Calculated properties

When MnFeSn₄ in I422 is calculated with r²SCAN, the α_sol (flat surface) is 36 %, the luminous transmittance in daylight (10 nm film) is 12 %, the localized surface plasmon resonance quality factor −ε1/ε2 at 633 nm is 0.00 and the reflectivity at 633 nm is 62 %.